Calculated properties

orthorhombic KCr2F7 (Cmmm) by GGA-PBEsol (remark: not the ground state) -> formation energy from the elements -2.55 eV per atom
rhombohedral Sr2SnI6 (R-3m) by HSE06+D3 -> average volume per atom 45.8 A^3/atom
Al2NP (P3m1), Se substituting for P (site 2 of 2), 1 in 8 by r²SCAN -> energy of substitution 0.43 eV
wurtzite indium nitride (P63mc) by r²SCAN -> bulk modulus under hydrostatic loading 140 GPa [experiment: bulk modulus = 139 GPa (wurtzite, from measured elastic constants)]